DFT results

When MnVF5 in Immm is calculated with HSE06 hybrid DFT, the magnitude of the largest Mn magnetic moment within atomic spheres is 4.16 Bohr magnetons and the magnitude of the largest V magnetic moment within atomic spheres is 1.54 Bohr magnetons.

When trigonal OsMnRbO6 in P312, no. 149 is calculated with r²SCAN shifted to the HSE06 gap, the calculated onset–gap separation (E_onset − E_gap) is 0.03 eV, the direct absorption onset at α = 10 μm⁻¹ is 2.88 eV, the coefficient of direct absorption for 589 nm light is 1.6 per μm and the ideal solar cell efficiency for a 0.5 μm thick absorber with direct absorption only is 22.1 %.

When rhombohedral Zn2Li8Ge3 in R-3c, no. 167 is calculated with r2SCAN meta-GGA, the average Bader charge of Li is 0.85 e, the average Bader charge of Zn is -0.32 e and the average Bader charge of Ge is -2.05 e.

We ran r2SCAN meta-GGA on monoclinic Co2Mg3La4 in P2/m, no. 10 and found that its elastic tensor component C46 is -4.6 GPa.